Simulation summary

Within MS2, SiGe (Pmma) is found to have a unit cell volume of 85.42 Å³ and a number of formula units Z of 2.

Within r²SCAN, ErMn2Ge2 (I4/mmm) is found to have a unit cell volume of 177.4 Å³ and a number of formula units Z of 2.

Ga₃Al₂InN₆ (P31m) was studied in LAK, where its unit cell volume equals 143.0 Å³ and its number of formula units Z equals 1.

NaLaSe2 (P-3m1) was studied in PET-OMAD-S (machine-learned potential), where its unit cell volume equals 113.9 Å³ and its number of atoms in the cell equals 4.